Calculated properties

With DFT (PBEsol), we obtain for SnZrSr2O6 [I4/m] a volume of the conventional unit cell (20 atoms) of 268.6 Å³.
Calculations on Cd2KRbP2 [P-3m1] with PET-OMAD-S (machine-learned potential) yield a volume of the conventional unit cell (6 atoms) of 170.2 Å³ and a volume per atom of 28.36 Å³.
With HISS, we obtain for CuAl2Mo [Pmmm] a volume of the conventional unit cell (Z = 1) of 56.48 Å³.
With MACE-MPA-0 (machine-learned potential), we obtain for BaAuSiGe2 [I4mm] a volume of the conventional unit cell (Z = 2) of 228.3 Å³.
Calculations on CuCsCl2 [Cmcm] with DFT (r2SCAN) yield a volume of the conventional unit cell (Z = 4) of 432.1 Å³ and a volume per atom of 27.01 Å³.
Calculations on W3MoS4Se4 [P3m1] with PBE+D3(BJ) yield a volume of the conventional unit cell of 222.4 Å³ and a number of formula units Z of 1.
Calculations on WTiC [P3m1] with DFT (PBE) yield a volume of the conventional unit cell (3 atoms) of 37.79 Å³.
With r²SCAN+D4, we obtain for Cd(OH)2 [Fdd2] a volume of the conventional unit cell of 462.4 Å³, a number of atoms in the cell of 40 and a volume per atom of 11.56 Å³.
With r²SCAN+rVV10, we obtain for strontium hydroxide chloride [P63mc] a volume of the conventional unit cell (8 atoms) of 145.7 Å³ and a volume per atom of 18.21 Å³.
Calculations on wurtzite lithium chloride with r²SCAN+rVV10 yield a volume of the conventional unit cell of 80.32 Å³ and a number of formula units Z of 2.
With PET-OMat-S (machine-learned potential), we obtain for Sr3As2 [R-3c] a volume of the conventional unit cell (hexagonal axes) of 1132 Å³ and a number of formula units Z of 6.
Calculations on diiridium phosphide [Fm-3m] with PET-OMat-S (machine-learned potential) yield a volume of the conventional unit cell of 174.7 Å³ and a number of atoms in the cell of 12.